First-principles data

crystal; space group; theory; result
orthorhombic Gd3MoO7; P2_12_12_1; r2SCAN+U; "electron mass (along b) 2.8 m_e; electron mass (along c) 23 m_e; electron mass (along a) 50 m_e"
monoclinic RaSeF; C2/m; r2SCAN+rVV10; "electron mass (at 13° from [101]) 0.70 m_e; electron mass (along b) 2.2 m_e; electron mass (at 3° from [10−1]) 2.3 m_e"